TiNiSi-type MnCoGe, (0 0 1) surface plane, 3.5 Å slab by HSE06 (remark: doubtful) => WF 4.3 eV
ordered KBr0.8I0.2 (C2/m), keeping the Tl5Br4I lattice by DD-PBE0 => theoretical minimum direct band gap 6.550 eV
BaGaSnH (P3m1), Mg_{Ga}, at the chemical potentials of the host's decomposition phases by r2SCAN with HSE06 band edges => charge-state +1 formation energy (EF at the VB maximum) 1.21 eV, charge-state 0 formation energy (EF at the VB maximum) 0.71 eV, charge-state -1 formation energy (EF at the VB maximum) 0.72 eV
aluminium nitride (AlN) by r2SCAN => compression modulus 210 GPa; vs experiment: bulk modulus 201 GPa
NiGeF6 (R-3), at 600 kelvin by r2SCAN+U => median mean free path of heat-carrying phonons 12 nm, median heat-carrier speed 3.3 km/s, median lifetime of the phonons responsible for heat conduction 3.7 ps
NbMo4 (R-3m), (10-10) surface plane by r2SCAN => WF 3.9 eV
MnPt4 (I4/m) by r2SCAN => highest magnetic moment on any atom 4.07 μ_B, magnetisation μ0M 0.00 T, abs((N_↑ − N_↓)/(N_↑ + N_↓)) at EF 0.00 %, energy of the lowest non-ferromagnetic order relative to the ferromagnetic state -74 meV per magnetic atom
Zr2Co2Sn (Cmmm), (100) surface, 7.7 Å film by v2-sregTM => theoretical electronic band gap 0.0 eV
LaYGa2Al2 (P-3m1) by r2SCAN => gallium electric field gradient (Vzz) 2.14 ×10²¹ V/m², (Vxx − Vyy)/Vzz at the Ga site 0.00, unsigned quadrupole coupling constant (QCC) of Ga 8.85 MHz, position of the highest-frequency peak in the gallium NQR spectrum 4.43 MHz, aluminum electric field gradient (Vzz) 0.42 ×10²¹ V/m², (Vxx − Vyy)/Vzz at the Al site 0.00
monoclinic zirconium(IV) oxide, v_{Zr}-H_{i} pair by HSE06 (remark: v_Zr can rearrange into a lower defect) => pair binding energy (v_{Zr}^4- + H_{i}^1+ ⇌ (v_{Zr}-H_{i})^3-, positive if bound) 2.30 eV
MgNi3B2 (P6422) by r2SCAN (remark: metallic, and in good metals electrons carry most of the heat) => electronic thermal conductivity from the Wiedemann–Franz law at 300 K 22 W/m·K, ratio of bulk modulus to shear modulus 2.15, speed of longitudinal sound waves 7.34 km/s, sound velocity vT (shear mode) 3.94 km/s, mean sound speed 4.40 km/s, characteristic Debye temperature Θ 611 K, lower limit of lattice thermal conductivity 1.8 W/m·K
BaMgPdSn2 (P4/nmm) by r2SCAN => spectral position of the reflectivity minimum 440 nm, R_min at the reflectivity dip 38 %
amorphous Si53Mg39La8 oxynitride with 15% N by r2SCAN+rVV10 (remark: a learned potential made the glass; this method failed its lab check; its conductivities tend to be low) => Allen-Feldman thermal conductivity at 300 K 0.982 W/m·K, Dth at 300 K 0.447 mm²/s
FeSn2TaO8 (Immm) by r2SCAN+rVV10 (remark: not the ground state) => atomic volume 12 Å^3/atom
KCuCoBr5 (C2/c) by r2SCAN+U+rVV10 => theoretical electronic band gap 0.8 eV
Hf6RhGa2 (P-62m) by r2SCAN => density of states at the Fermi level with spin-orbit coupling 0.97 per eV per atom
C10H12Sb2O4 (P-1) by r2SCAN+D3(BJ) => ΔHf -0.2 eV per atom
AuTe2I (Pmma), holes in the valence band by HSE06 + SOC => Seebeck coefficient at 300 K and a carrier concentration of 1e+18 cm⁻³ 6 uV/K, Seebeck coefficient at 300 K and a carrier concentration of 1e+19 cm⁻³ 8 uV/K, Seebeck coefficient at 300 K and a carrier concentration of 1e+20 cm⁻³ 26 uV/K, Seebeck coefficient at 300 K and a carrier concentration of 1e+21 cm⁻³ 16 uV/K
Ta4AlB (P4/mcc) by r2SCAN => average volume of tantalum atoms by Bader partitioning 16.6 Å^3, average volume of aluminum atoms by Bader partitioning 13.1 Å^3, average volume of boron atoms by Bader partitioning 11.3 Å^3
BaLaCrTiO6 (Pmma) by HSE06 => theoretical min. direct gap 2.49 eV
SrCaSn (F-43m) by r2SCAN => ΔHf -0.7 eV per atom
MnAu6Zn2 (C2/c) by r2SCAN => ΔHf -0.2 eV per atom
AgAsS2 (C2/c) by r2SCAN => effective mass of holes at 15° to the a-axis 0.30 m₀, effective mass of holes in the b direction 0.50 m₀, hole effective mass at 15° from the c* axis 1.9 m₀
silver indium ditelluride (AgInTe2) (I-42d), (0 0 1) surface plane, outermost layer a half layer of Te, subsurface AgIn, from the bulk band edges by HSE06 => surface ionisation energy 4.8 eV
LaAcCuO4 (I4mm) by r2SCAN+U => atomic volume 14 Å^3/atom
K3Ce3HfS8 (R-3m) by r2SCAN+rVV10 => me* (DOS) 0.62 m₀, effective density of states in the conduction band at 300 K 1.2e+19 per cm³, energy distance to the next-lowest conduction band with the same spin orientation 0.29 eV, energy separation to the opposite-spin conduction band minimum 0.04 eV, hole DOS effective mass 17 m₀, effective density of states in the valence band at 300 K 1.8e+21 per cm³
LaAcO2Te (I4mm) by r2SCAN shifted to the HSE06 gap + SOC => real part of the refractive index at 589 nm with the electric field perpendicular to c 2.64, nc(589 nm) 2.44
Y3As2S (Immm) by r2SCAN => atomic volume 24 Å^3/atom
Ba4Zn2PNAs2 (Pm) by r2SCAN => ΔHf -1.0 eV per atom
cadmium germanium nitride (CdGeN2) (I-42d), negative charge carriers (e⁻) by r2SCAN + SOC => maximum PF/τ at 300 K 1.5 ×10¹⁰ W/(m K² s), maximum PF/τ at 600 K 4.1 ×10¹⁰ W/(m K² s), maximum PF/τ at 900 K 7.5 ×10¹⁰ W/(m K² s)
CuAs2O6 (C2/c) by r2SCAN+U => antiferromagnetic-to-paramagnetic transition temperature 11 K, magnetic transition temperature (MFA) 26 K, TCW -27 K, spin wave (SW) bandwidth WSW 14 meV, maximum spin-wave velocity 5.2 km/s, lowest spin-wave speed c_min 3.0 km/s
Cs2AgNbS4 (Fddd) by r2SCAN+rVV10 => ΔHf -1.2 eV per atom